{"formula": "AuTiF₆", "sg": "P-1", "xc": "r²SCAN+U+rVV10", "sizes of spin moments (with spin-orbit coupling, Au) [μB]": 0.57}
{"formula": "Sn₃SeTe₂", "sg": "C2/c", "case": "-2.4% biaxial strain in (001), no Poisson relaxation", "xc": "PBEsol", "calculated band gap [eV]": 0.0}